Computed values

compound  space group  case  theory  result
face-centered cubic Re  -  -  GGA-PBE  density of states within about 0.2 eV of the Fermi level 0.837 states/eV per atom; mean Fermi velocity 7.459 10⁵ m/s; Drude plasma energy (mean over directions) 9.687 eV; resistivity times mean free path, ρλ (mean over directions) 4.427 10⁻¹⁶ Ω m²
ZrSi2  Cmcm  under biaxial strain of +0.5% in the (001) plane  r²SCAN  density of states within about 0.2 eV of the Fermi level 0.206 states/eV per atom